Simulation summary

Formula	Symmetry	Method	States at the Fermi level [per eV per atom]
LaPdAuSn2	P21/m	r2SCAN	0.37
Y2Pd3AgGa4	P-4m2	r2SCAN	0.53
ThRh2B2C	I4/mmm	r2SCAN	0.17
V2Ru5SiB2	P4/mbm	r2SCAN	0.33
PdPtGe2	P21/m	r2SCAN	0.26
YFeSi2	P21/m	r2SCAN	0.35
Sr12Sn4N3	P4/mmm	r2SCAN	0.56
Ca2Pt4AuSi3	P-4m2	r2SCAN	0.49